DFT results

| compound | symmetry | functional | calculated least direct gap [eV] |
|---|---|---|---|
| Na5AgTe3 | I-4m2 | HSE06 hybrid DFT | 2.30 |
| Pb4Bi2O7 | Fmm2 | HSE06 hybrid DFT | 2.90 |